Sr3BrF5 (space group Cmcm) by PBE → total spin moment 0.00 μB per formula unit
Na3Ba2NpO6 (space group C2/m) by r2SCAN+U → magnetic moment 2.00 μB/formula unit
Cu3 Mn1 O12 Pb4 (space group R3) by r2SCAN → total magnetic moment per formula unit 0.00 μB
Fe2 Si2 Sr1 (space group I4/mmm) by PBEsol → total magnetic moment 0.00 μB/formula unit
K2Tl3Mo2I11 (space group C2/m) by r2SCAN+rVV10 → net magnetic moment 0.00 μB per formula unit
Hf2 Ta1 Ti3 (space group P$\bar{6}$m2) by r2SCAN → magnetic moment 0.54 μB/formula unit
Ag5CoSi2O8 (space group C2) by r2SCAN (remark: another spin order may be lower) → magnetic moment per formula unit 3.98 μB
Cd1 Cs2 Pb4 (space group C2) by r2SCAN+rVV10 → total spin moment 0.00 μB per formula unit
La2 Ni2 O5 (space group I4/mmm) by r2SCAN → net moment 0.00 μB/formula unit
Bi2 Po1 Se2 (space group R$\bar{3}$m) by HSE06+D3 → total magnetic moment per formula unit 0.00 μB
As1 Li1 Sr1 (space group P$\bar{6}$m2) by r2SCAN → total magnetic moment per formula unit 0.00 μB
Fe2 O6 Te1 (space group P4$_2$/mnm) by r2SCAN+U → total magnetic moment 0.00 μB/formula unit